intermetallic Zr3CoCu2 in Cmmm | DFT (r2SCAN) | E_form: -0.18 eV per atom
Y6PtTe3S2 in C2/m | r2SCAN+rVV10 | E_form: -1.79 eV per atom
intermetallic ScZn2Ga in Cmcm | DFT (r2SCAN) | E_form: -0.41 eV per atom
hafnium iridium boride Hf2Ir6B in Fm-3m | LAK (remark: doubtful: it includes the strain energy of another functional's geometry) | E_form: -0.95 eV per atom
intermetallic Hf2Nb2Pd in I4/mmm | DFT (r2SCAN) | E_form: -0.32 eV per atom
intermetallic BaCaAl2Bi4 in Imma | PET-OMAD-S (machine-learned potential) | E_form: -0.37 eV per atom
intermetallic Y2Pd4Ga3 in Cmce | DFT (r2SCAN) | E_form: -0.88 eV per atom
aluminum hafnium selenide Al2HfSe5 in P21/m | r2SCAN+rVV10 | E_form: -1.17 eV per atom
europium indium phosphide Eu3In2P4 in Pnnm | revPBE | E_form: -0.86 eV per atom
intermetallic Pt3Pd in P63/mmc | DFT (LDA) (remark: doubtful: it includes the strain energy of another functional's geometry) | E_form: 0.05 eV per atom
zirconium niobium tungsten sulfide ZrNb2WS8 in P3m1 | vdW-DF-cx (remark: doubtful: it includes the strain energy of another functional's geometry) | E_form: -1.25 eV per atom
lead lanthanum protactinium oxide PbLaPaO2 in I4mm | DFT (r2SCAN) | E_form: -2.64 eV per atom